Formula; Symmetry; Functional; Result
Au5Y; P-62m; optB88-vdW; unit cell volume (6 atoms) 117.1 Å³
Ni7Cu; Fm-3m; r2SCAN; "unit cell volume 339.2 Å³; number of atoms in the cell 32"
SbTiZn5; P4/mmm; LDA; "unit cell volume 114.7 Å³; number of atoms in the cell 7"
Al8Cu3Ru; C222; r2SCAN; "unit cell volume (24 atoms) 353.3 Å³; volume per atom 14.72 Å³"
OPt2STe2; Cm; rVV10; "unit cell volume 236.8 Å³; number of atoms in the cell 12; volume per atom 19.73 Å³"
SiY2; P-62m; r2SCAN; "unit cell volume 228.9 Å³; number of formula units Z 3"
AuSnAs; C2; PBEsol; unit cell volume (12 atoms) 290.1 Å³
trigonal Te; P3121; PBE; unit cell volume (3 atoms) 103.9 Å³
La5Pb3I; P63/mcm; r2SCAN; "unit cell volume 607.1 Å³; number of atoms in the cell 18"
Al5AsGaP5; Cm; PET-OMAD-S (machine-learned potential); "unit cell volume (Z = 2) 499.0 Å³; volume per atom 20.79 Å³"
NiSc; Pm-3m; B3LYP; unit cell volume (2 atoms) 32.04 Å³
A15 Cr3Si; -; OFR2; "unit cell volume 88.58 Å³; number of formula units Z 2"
LaPd2; P6/mmm; MACE-MPA-0 (machine-learned potential); "unit cell volume 68.22 Å³; number of atoms in the cell 3"
ordered AcTe0.5Se0.5; R-3m; r2SCAN+rVV10; unit cell volume (hexagonal axes, 12 atoms) 409.2 Å³
AsGaNi2; Pmn2_1; PET-OMat-S (machine-learned potential); "unit cell volume 109.9 Å³; number of atoms in the cell 8; volume per atom 13.74 Å³"
PbSe4Sn3; Pm-3m; r2SCAN; "unit cell volume 222.2 Å³; number of formula units Z 1; volume per atom 27.77 Å³"
α′-NaO5V2; -; revPBE; unit cell volume (Z = 2) 220.2 Å³
CrN2Pb2; I4/mmm; rev-vdW-DF2; "unit cell volume 194.4 Å³; number of atoms in the cell 10; volume per atom 19.44 Å³"
ScTaFeGe2; C2/m; GAM; "unit cell volume 310.5 Å³; number of atoms in the cell 20"
GdLaNi2; Amm2; r2SCAN; unit cell volume (8 atoms) 171.4 Å³
CGeSn2; P-4m2; PBE; "unit cell volume 89.98 Å³; number of formula units Z 1; volume per atom 22.49 Å³"
KO2Sc; R-3m; PW91; "unit cell volume (hexagonal axes) 166.6 Å³; number of atoms in the cell 12"
Br2FY; P6_3/mmc; LDA; unit cell volume (Z = 2) 176.7 Å³
Cs2Li4UO6; P-3m1; PBEsol; "unit cell volume 188.0 Å³; number of formula units Z 1; volume per atom 14.46 Å³"